Calculated properties

## RuLi4H6 [R-3c]
r2SCAN results
electronic permittivity: 4.14
ionic permittivity: 9.37
refractive index: 2.03
birefringence: 0.034
reflectance below the gap: 0.116
electronic polarisability: 11.5 Å³ per formula unit

## W2MoTe2Se4 [P3m1]
r2SCAN and r2SCAN+rVV10 results
electronic permittivity: 12.7
ionic permittivity: 0.49
refractive index: 3.56
birefringence: 1.558
reflectance below the gap: 0.315
electronic polarisability: 39.1 Å³ per formula unit